DFT results

Compound & Symmetry & Theory & Remark & Result \\
\hline
mercuric molybdate (HgMoO$_4$) & I4$_1$/a & rVV10 & - & unit cell volume 323.5 Å³; number of formula units Z 4 \\
La$_2$Rh$_4$InGe$_3$ & P$\bar{4}$m2 & r²SCAN & - & unit cell volume 192.9 Å³; number of formula units Z 1 \\
ScAlCO & P6$_3$mc & r²SCAN & - & unit cell volume (8 atoms) 92.96 Å³ \\
In$_4$GeSb$_2$S & Fmm2 & r²SCAN & - & unit cell volume 1008 Å³; number of atoms in the cell 32; volume per atom 31.51 Å³ \\
Gd$_3$Te$_4$ & I4/mmm & r2SCAN+rVV10 & - & unit cell volume (14 atoms) 467.9 Å³; volume per atom 33.42 Å³ \\
Ta2O5 & I4/mmm & GGA-PBE & - & unit cell volume (14 atoms) 268.6 Å³ \\
Hf4TiC5 & I4/m & r²SCAN & - & unit cell volume 241.3 Å³; number of atoms in the cell 20 \\
IrTeCl & Pnma & r2SCAN+D4 & - & unit cell volume (12 atoms) 275.9 Å³; volume per atom 22.99 Å³ \\
NiAu$_2$Zn & P4/mmm & r²SCAN & - & unit cell volume (Z = 1) 58.60 Å³ \\
C$_{10}$H$_{10}$Br$_2$O$_6$ & Cc & r2SCAN+rVV10 & - & unit cell volume (Z = 4) 1210 Å³; volume per atom 10.80 Å³ \\
TiAg$_3$Te$_4$ & P$\bar{4}$3m & GGA-PBEsol & - & unit cell volume (Z = 1) 248.1 Å³ \\
BaPaOsIr & Pmmn & r²SCAN & - & unit cell volume 208.0 Å³; number of atoms in the cell 8 \\
MgCdSSe & R3m & PET-OMat-S (machine-learned potential) & - & unit cell volume (hexagonal axes) 317.7 Å³; number of formula units Z 3 \\
TiRu$_2$Ta & P4/mmm & GGA-PBEsol & - & unit cell volume 59.35 Å³; number of atoms in the cell 4 \\
monoclinic tungsten(IV) oxide & - & HSEsol & - & unit cell volume 129.7 Å³; number of atoms in the cell 12 \\
SnZnSeTe & Cc & PET-OMAD-S (machine-learned potential) & - & unit cell volume (Z = 4) 431.1 Å³; volume per atom 26.95 Å³ \\
HgPbO3 & R3c & AM05 & - & unit cell volume (hexagonal axes, Z = 6) 425.9 Å³; volume per atom 14.20 Å³ \\
NbW & Cmmm & MACE-MPA-0 (machine-learned potential) & - & unit cell volume 68.02 Å³; number of formula units Z 2; volume per atom 17.01 Å³ \\
IrTeI & P2$_1$/m & r2SCAN+D4 & - & unit cell volume (6 atoms) 169.5 Å³ \\
Sc$_2$InN$_3$ & Immm & PET-OMat-S (machine-learned potential) & - & unit cell volume 144.3 Å³; number of atoms in the cell 12 \\
Pb$_3$SiGe$_4$ & Amm2 & vdW-DF-cx & - & unit cell volume 470.9 Å³; number of atoms in the cell 16 \\
Y3Mg3RhIrCu & P-6 & r²SCAN & - & unit cell volume 186.0 Å³; number of atoms in the cell 9 \\
Na$_3$WO$_5$ & P2$_1$/c & r2SCAN+U & - & unit cell volume 548.3 Å³; number of formula units Z 4; volume per atom 15.23 Å³ \\
Fe$_2$Ir & Cmcm & GGA-PBEsol & not the ground state & unit cell volume (Z = 4) 136.2 Å³ \\
RbKGeI$_4$ & I4mm & r2SCAN+rVV10 & - & unit cell volume 599.3 Å³; number of atoms in the cell 14 \\
MoTa$_2$W$_3$ & Cmm2 & r2SCAN+SOC & - & unit cell volume 197.7 Å³; number of formula units Z 2; volume per atom 16.48 Å³ \\
Ga$_5$Sb$_2$AsS$_3$ & Pmm2 & PET-OMAD-S (machine-learned potential) & - & unit cell volume 280.6 Å³; number of atoms in the cell 11 \\
Ga3AlP2As2 & Cmm2 & LDA & - & unit cell volume 338.8 Å³; number of formula units Z 2 \\
Fe$_4$N$_3$ & Pm$\bar{3}$m & r²SCAN & - & unit cell volume 66.85 Å³; number of atoms in the cell 7 \\
elemental magnesium (Mg) & I4/mmm & WC & - & unit cell volume (2 atoms) 44.99 Å³; volume per atom 22.50 Å³ \\
Ti$_4$CoGa$_3$ & P4/mmm & GGA-PBEsol & - & unit cell volume 115.8 Å³; number of atoms in the cell 8 \\
AgMgZn$_4$ & P$\bar{6}$ & LDA & - & unit cell volume 90.26 Å³; number of formula units Z 1 \\